Computed values

According to r2SCAN+rVV10, a-Ge39Se33S28 (at.%) (remark: a learned potential made the glass) has a material density of 3.856 g/cm3, a Young modulus of 22.049 GPa, an average CN of 2.737, an average distance between bonded atoms of 2.338 Å and a formation energy E_f of -0.216 eV per atom.
At the r2SCAN+U level, the (001) surface of TaFeO4 [P2/c] (outermost layer 2 O, subsurface FeTa, from the bulk band edges) shows a surface EA of 4.76 eV.